Calculated properties

According to DFT-r2SCAN, Cr2Ir in Fd-3m has a Fermi-level density of states g(EF) in the presence of SOC of 0.67 per eV per atom and a cohesive energy with SOC of 4.40 eV per atom.
At the DFT-r2SCAN level, Sr2Ag7Sn in P-4m2 shows a Fermi-level density of states g(EF) in the presence of SOC of 0.37 per eV per atom.
According to DFT-r2SCAN, Hf4VN4 in I4/m has a Fermi-level density of states g(EF) in the presence of SOC of 0.29 per eV per atom and a cohesive energy with SOC of 6.94 eV per atom.
At the DFT-r2SCAN level, ScPt2B in P6_222 shows a Fermi-level density of states g(EF) in the presence of SOC of 0.09 per eV per atom and a cohesive energy with SOC of 6.11 eV per atom.
At the DFT-r2SCAN level, Mn2Co4Sn2C in I4/mmm shows a Fermi-level density of states g(EF) in the presence of SOC of 0.51 per eV per atom.
At the r2SCAN+rVV10 level, LaIrIn2Te in P4/mmm shows a Fermi-level density of states g(EF) in the presence of SOC of 0.18 per eV per atom.
According to r2SCAN+rVV10, TlEuS2 in R-3m has a Fermi-level density of states g(EF) in the presence of SOC of 0.66 per eV per atom.
At the DFT-r2SCAN level, Ca2Pt2In3Sn in Cm shows a Fermi-level density of states g(EF) in the presence of SOC of 0.34 per eV per atom.
According to DFT-r2SCAN, L12 HfAl3 in Pm-3m has a Fermi-level density of states g(EF) in the presence of SOC of 0.41 per eV per atom and a cohesive energy with SOC of 4.61 eV per atom.
According to DFT-r2SCAN, Hf2TaFe in P4/mmm has a Fermi-level density of states g(EF) in the presence of SOC of 0.77 per eV per atom and a cohesive energy with SOC of 6.03 eV per atom.
At the DFT-r2SCAN level, Pt6CuSn in Fm-3m shows a Fermi-level density of states g(EF) in the presence of SOC of 0.85 per eV per atom.
At the DFT-r2SCAN level, Sc3WFe8 in R3m shows a Fermi-level density of states g(EF) in the presence of SOC of 0.54 per eV per atom and a cohesive energy with SOC of 4.77 eV per atom.
According to DFT-r2SCAN, Hf2InB2 in Cmmm has a Fermi-level density of states g(EF) in the presence of SOC of 0.30 per eV per atom.
According to r2SCAN+rVV10, NaPu5Br12 in C2/m has a Fermi-level density of states g(EF) in the presence of SOC of 0.76 per eV per atom.
According to DFT-r2SCAN, Ag4Au5Al in P4/mmm has a Fermi-level density of states g(EF) in the presence of SOC of 0.25 per eV per atom.
At the DFT-r2SCAN level, PdPtCu4 in Cmcm shows a Fermi-level density of states g(EF) in the presence of SOC of 0.33 per eV per atom.
According to DFT-r2SCAN, Au5Sb in C2/m has a Fermi-level density of states g(EF) in the presence of SOC of 0.37 per eV per atom.
At the DFT-r2SCAN level, FeIr in Pnma shows a Fermi-level density of states g(EF) in the presence of SOC of 0.75 per eV per atom and a cohesive energy with SOC of 5.58 eV per atom.
At the r2SCAN+rVV10 level, I in Immm shows a Fermi-level density of states g(EF) in the presence of SOC of 0.53 per eV per atom.
According to r2SCAN+rVV10, Cs5BaI8 in I-4 has a Fermi-level density of states g(EF) in the presence of SOC of 0.73 per eV per atom.
At the DFT-r2SCAN level, Pt3In2Ga2 in C2/m shows a Fermi-level density of states g(EF) in the presence of SOC of 0.30 per eV per atom.
According to DFT-r2SCAN, Ba4PtAg in P4/mmm has a Fermi-level density of states g(EF) in the presence of SOC of 0.66 per eV per atom.
According to DFT-r2SCAN, Sc3CoIn3Sn2 in P-62m has a Fermi-level density of states g(EF) in the presence of SOC of 0.34 per eV per atom.
According to DFT-r2SCAN, La2Ir3CuP4 in P-4m2 has a Fermi-level density of states g(EF) in the presence of SOC of 0.47 per eV per atom and a cohesive energy with SOC of 5.48 eV per atom.